DFT results

Crystal & Symmetry & Theory & Stokes shift of Ce(III) luminescence [eV] \\
\hline
sodium calcium chloride Na2Ca3Cl8 & R-3m & PBEsol ΔSCF & 0.20 \\